Calculated properties

## cubic AgF6MnRb2 in Fm-3m, No. 225
DFT-r2SCAN results
remark: another spin order may be lower
total magnetic moment: 4.0 μB per formula unit

## Cr<sub>4</sub>SeS<sub>5</sub> in C2
r2SCAN+rVV10 results
total magnetic moment: 12.0 μB per formula unit

## Ba7ZnSn12O32 in Cm
r2SCANh results
total magnetic moment: 0.00 μB per formula unit

## EuNiSnGe<sub>2</sub> in I4mm
DFT-r2SCAN results
remark: another spin order may be lower
total magnetic moment: 6.86 μB per formula unit